Calculated properties

We ran r2SCAN+U on Ba2CoB6O12 [R-3] and found that its unsigned quadrupole coupling constant (QCC) of Co is 91.5 MHz, its maximum cobalt nuclear quadrupole resonance (NQR) frequency is 19.2 MHz, its Vzz(B) is 2.57 ×10²¹ V/m², its ηQ(B) is 0.66, its unsigned quadrupole coupling constant (QCC) of B is 2.52 MHz and its maximum boron nuclear quadrupole resonance (NQR) frequency is 1.35 MHz.
We ran r2SCAN+rVV10 on C14H34N4O4 [P-1] and found that its V/N is 7.5 Å³/atom.
When the Mo-W compound Mo2W7 [P-3m1] is calculated with HSEsol, the DOS within ~0.2 eV of EF is 0.305 states/eV per atom.
When C14H12N4O4 [Pc] is calculated with r2SCAN+rVV10, the computed energy band gap is 2.19 eV.
We ran r²SCAN on P_Te-P_Te in zinc-blende CdTe and found that its metastable (-/2-) defect level above the top of the valence band is 0.29 eV.
We ran r²SCAN on Sc2V4Ge3C3 [C2/c] and found that its computed energy band gap is 0.00 eV.
When the gallium rhodium oxide GaRh3O6 [P2/m] is calculated with r²SCAN, the Vzz(Ga) is 9.62 ×10²¹ V/m², the ηQ(Ga) is 0.07, the unsigned quadrupole coupling constant (QCC) of Ga is 39.8 MHz and the maximum gallium nuclear quadrupole resonance (NQR) frequency is 19.9 MHz.
We ran r²SCAN on the Sc-Ir-Au compound Sc3IrAu2 [P4/mmm] and found that its average QTAIM atomic volume of Sc is 10.4 Å3, its average QTAIM atomic volume of Ir is 25.8 Å3 and its average QTAIM atomic volume of Au is 26.6 Å3.
We ran r²SCAN on the Mg-Pd-Ga compound Mg4Pd5Ga [P4/mmm] and found that its Pd 4d partial density of states at the Fermi level per eV per Pd atom is 0.22, its Ga 4s partial density of states at the Fermi level per eV per Ga atom is 0.088 and its Ga 4p partial density of states at the Fermi level per eV per Ga atom is 0.39.
We ran r²SCAN on LaYZn2In2 [P-3m1] and found that its Fermi-level density of states is 0.56 per eV per atom.
When the La-Ti-Au-Zn compound LaTiAu2Zn [I-4m2] is calculated with SevenNet-l3i5 (machine-learned potential), the lowest ω_opt(Γ) (< 0 if imaginary) is 51.72 1/cm.
We ran HSE06 + spin-orbit coupling on mobile electrons in bismuth telluride Bi2Te3 [Fmm2] and found that its highest power factor normalised by the relaxation time at 900 K with a Seebeck coefficient of magnitude no less than 100 microvolts per K is 12 ×10¹⁰ W/(m K² s).